[HSE06] Ba3W2O9 (R-3c), N on O's site, site 36f at -0.0 0.16 0.09 (remark: further charges may be stable): transition level above valence band (+3/+1) = 1.60 eV, transition level below conduction band (+3/+1) = 3.41 eV, transition level above valence band (+1/-1) = 1.90 eV, transition level below conduction band (+1/-1) = 3.11 eV
[r²SCAN] orthorhombic Hf2WRu3Si3 (Amm2): energy of formation = -0.75 eV/atom
[HSE06] rhombohedral Mg4HgS5 (R3m), point defect Li(Mg), 3a (0, 0, 0) (remark: further charges may be stable): transition level above valence band (+1/-1) = 0.21 eV, transition level below conduction band (+1/-1) = 2.07 eV
[r2SCAN+rVV10] BaBi2Te4 (Cmcm): mean Bader charge (Ba) = 1.41 e, mean Bader charge (Bi) = 0.87 e, mean Bader charge (Te) = -0.79 e
[r²SCAN] hexagonal SrMg6Ag4 (P-6m2): theoretical band gap = 0.00 eV
[r²SCAN] tetragonal Nb2FePd (P4/mmm): colour CIELAB (L*) = 80, colour CIELAB (a*) = 1, colour CIELAB (b*) = 1, colour CIELAB (C*) = 1
[r²SCAN] monoclinic W2Fe3Ir4 (C2/m): magnetisation = 0.77 T, spin polarisation at Fermi level = -28 %
[r2SCAN+rVV10] PbS3 (P21/m), at 1.5 GPa: lattice constant a = 5.507 Å, lattice constant b = 4.023 Å, lattice constant c = 8.961 Å, density = 5.284 g/cm³, mean distance to the nearest neighbour = 2.287 Å, shortest distance from S to its first shell of neighbours = 1.890 Å
[r2SCAN+rVV10] rhombohedral Ag2SnGeBr6 (R3): electron mass (in the ab plane) = 0.94 m_e, electron mass (along c) = 0.71 m_e
[r2SCAN+rVV10] monoclinic K2NaInCl6 (P21/c): volume = 26.2 Å³/atom
[r²SCAN] melt-quenched amorphous O-Zn-Sn (20 at.% Zn and 20 at.% Sn, balance O), point defect Li(Zn), average over sites, Fermi level at the valence band maximum, μ_Li from bcc Li and μ_Zn from hcp Zn (remark: the same calculation in HSE06 failed its lab check; a learned potential made the glass): formation energy (charge 0) = 0.36 eV, formation energy (charge -1) = 0.54 eV
[r2SCAN+rVV10] rhombohedral K3AuS2 (R-3c): hole mass (in the ab plane) = 24 m_e, hole mass (along c) = 4.8 m_e
[r2SCAN with HSE06 band edges] orthorhombic SrLuCuS3 (Cmcm), point defect Mg(Lu), defect formation energy minimized over growth conditions: formation energy with Fermi level in mid gap = 0.02 eV
[MACE-MPA-0 (machine-learned potential)] tetragonal BeAg2SnSe4 (I-4): bulk modulus = 48 GPa
[r2SCAN + SOC] orthorhombic Cu2HgSnSe2S2 (Fmm2), mobile electrons (remark: The undoped crystal's own electrons and holes change the coefficient by 10 μV/K or more up to 10¹⁸ per cm³ at 300 K, up to 10¹⁹ at 600 K and up to 10¹⁹ at 900 K, and the second set's often at heavier doping and lower temperature too. Those values hang on the gap, and on giving electrons and holes the same relaxation time. r2SCAN usually makes a gap too narrow. HSE06 gives these bands a gap of 0.54 eV): Seebeck coefficient at 300 K (doping 1e+18 per cm³) = -113 μV/K, Seebeck coefficient at 300 K (doping 1e+19 per cm³) = -76 μV/K, Seebeck coefficient at 300 K (doping 1e+20 per cm³) = -46 μV/K
[HSE06] triclinic potassium orthostannate (K4SnO4) (P-1), (101) surface, K termination above K and O, from the bulk band edges: surface ionization energy = 4.27 eV